Computed values

Bi2SnS4 in R-3m
functional: HSE06+D3
formation enthalpy: -0.4 eV atom⁻¹

YTiPt6 in P4/mmm
functional: DFT-r2SCAN
formation enthalpy: -1.0 eV atom⁻¹

Ga3Ge2 in P-3m1
functional: DFT-r2SCAN
formation enthalpy: 0.0 eV atom⁻¹

Ca2PtO4 in #61
functional: DFT-r2SCAN
formation enthalpy: -2.2 eV atom⁻¹